DFT results

Crystal  Space group  System  Method  Remark  Result
CaInBi2  P4/mmm  -  r2SCAN+rVV10  -  product of resistivity and electron mean free path along the least favourable axis 18.9 ×10⁻¹⁶ Ω m²
Al$_4$Sb$_3$As  P-43m  -  r2SCAN+rVV10  -  occupied As 4s band center relative to the valence band maximum -11.18 eV; As 4p electron count per atom (filled states) 3.8; occupied As 4p band center relative to the valence band maximum -3.04 eV
Dy(HCO$_2$)$_3$  R3m  -  r²SCAN  4f levels left out  hydrostatic pressure coefficient of the energy gap -19.5 meV/GPa; computed band-gap deformation potential dE_g/d ln V 1.84 eV; computed volume deformation potential of the minimum direct band gap 1.84 eV; incompressibility K 94.3 GPa
D022 Ni$_3$Ta  -  -  r²SCAN  -  temperature coefficient of resistivity at 300 K 0.37 % per K; 77 K resistivity 1.2 μΩ-cm; 300 K resistivity of a 8 nm line along the most conductive of the three axes 20 μΩ-cm; current-weighted electron mean free path at 300 K 15 nm; Drude relaxation time at 300 K 27 fs; Wiedemann–Franz estimate of κ$_e$ at T = 300 K 76 W/m-K
B2 GaCo  -  double counting: fixed, bands: r2scan, kelvin: 600  r2SCAN+DMFT at 600 K with a fixed double counting  -  DMFT magnetic-ion character of the band-edge states (lesser of the two edge values, 0 if there is no gap or a broad band defines it) 0.00 %
potassium lithium gallium fluoride K$_2$LiGa$_3$F$_{12}$  R-3m  -  r²SCAN  -  electron band mass 0.59 m_0
silver bromide AgBr$_5$  P2$_1$/m  -  r2SCAN+rVV10  -  energy above the convex hull 126 meV/atom; crystal binding energy relative to isolated atoms 1.79 eV per atom; density ρ 4.11 g/cm³
LiEuP4O12  C2/c  -  r²SCAN  -  magnetization 0.31 T
radium strontium bismuth iodide RaSrBiI  R3m  -  r2SCAN+rVV10  -  electron DOS mass m$_{de}$ 1.0 m_0; conduction band effective density of states N$_c$ at 300 K 2.5e+19 cm^-3; splitting between the lowest and second-lowest conduction bands 1.49 eV; effective mass of a hole (m*$_h$) 2.0 m_0; effective hole mass for density of states calculations 3.1 m_0; effective DOS N$_v$ (T = 300 K) 1.4e+20 cm^-3
Ti4AgIn  Cmmm  (010) surface  r²SCAN  -  surface energy 1.63 J/m²
bismuth cobalt oxide BiCoO$_3$  Pnma  -  r2SCAN+U shifted to the HSE06 gap  -  static index of refraction (electronic only) 2.79; optical permittivity ε$_{opt}$ 7.78; 589 nm refractive index 3.45; birefringence Δn at long wavelengths 0.269; optical birefringence at 589 nm 0.819; direct absorption edge (α = 1 μm⁻¹) 2.05 eV
Sr$_2$RhCu$_3$Ga$_4$ intermetallic  P-4m2  -  r²SCAN  -  N_4d(E$_F$) of Sr in states/(eV·Sr atom) 0.44; N_4d(E$_F$) of Rh in states/(eV·Rh atom) 0.68; N_3d(E$_F$) of Cu in states/(eV·Cu atom) 0.12; N_4s(E$_F$) of Ga in states/(eV·Ga atom) 0.046; N_4p(E$_F$) of Ga in states/(eV·Ga atom) 0.53